Crystal  Symmetry  System  Functional  Result
Mo4S3Se2Te3  P3m1  -  r²SCAN+rVV10  average volume per atom 21.4 Å3/atom
perovskite potassium trifluoronickelate  Pm-3m, #221  ε_biax = -0.75% in the (001) plane  r2SCAN  net spin moment 0.00 Bohr magnetons per atom